## rhombohedral K2Sn2O3 in R-3m
r2SCAN+rVV10 results
density: 4.16 g/cm^3
energy above the lowest-energy combination of other phases: 8 meV per atom
atomisation energy per atom: 4.10 eV/atom
experiment: density 3.98 g/cm³ (rhombohedral)

## ZnTiWP3O12 in R3c
r2SCAN+U results
volume per atom: 12.5 Å³ per atom

## Na4ZnAs2 in R-3m, -1.6% biaxial strain in the (0001) plane
MS2 results
calculated direct gap Eg,dir: 1.043 eV

## MnMg4O5 in R-3m
r2SCAN+U results
density: 4.00 g/cm^3
energy above the lowest-energy combination of other phases: 11 meV per atom

## α-beryllium dichloride, valence-band holes
r2SCAN + SOC results
thermoelectric power (TEP) at room temperature with doping of 1e+18 per cubic centimetre: 711 μV K⁻¹
thermoelectric power (TEP) at room temperature with doping of 1e+19 per cubic centimetre: 512 μV K⁻¹
thermoelectric power (TEP) at room temperature with doping of 1e+20 per cubic centimetre: 315 μV K⁻¹
thermoelectric power (TEP) at room temperature with doping of 1e+21 per cubic centimetre: 126 μV K⁻¹

## C17H11ClO2 in P21
r2SCAN+rVV10 results
B0: 12 GPa

## ordered Mg0.5Cd0.5Te in R3m, n-type conduction
HSE06 + SOC results
thermoelectric power (TEP) at 600 K with doping of 1e+18 per cubic centimetre: -336 μV K⁻¹
thermoelectric power (TEP) at 600 K with doping of 1e+19 per cubic centimetre: -156 μV K⁻¹
thermoelectric power (TEP) at 600 K with doping of 1e+20 per cubic centimetre: -48 μV K⁻¹

## RhNiFe in Imm2
DFT (r2SCAN) results
real part of the dielectric function at 633 nm: -5.7
imaginary part of the relative permittivity at 633 nm: 27